At the r²SCAN level, gamma-Nb₄N₃ shows an Allen-Dynes logarithmic average frequency ωln calculated with the r2SCAN functional of 20.7 meV, an intrinsic London penetration depth calculated with r²SCAN of 49 nm, a r2SCAN superconducting coherence length in the clean limit of 41 nm, a relative spread of the superconducting gap Δk across the Fermi surface in r2SCAN of 120 % and a λ⟨ω²⟩ (r2SCAN) of 783 meV².
At the r²SCAN level, ScGe₂ (space group Cmcm) shows an Allen-Dynes logarithmic average frequency ωln calculated with the r2SCAN functional of 16.7 meV, an intrinsic London penetration depth calculated with r²SCAN of 43 nm, a r2SCAN superconducting coherence length in the clean limit of 582 nm, a relative spread of the superconducting gap Δk across the Fermi surface in r2SCAN of 43 % and a λ⟨ω²⟩ (r2SCAN) of 186 meV².